When BaCaMg2Zn2 (Amm2) is calculated with MACE-MPA-0 (machine-learned potential), the volume of the unit cell (24 atoms) is 633.4 Å³.
We ran r2SCAN on AlB2P2As (C2) and found that its volume of the unit cell is 359.4 Å³ and its number of formula units Z is 4.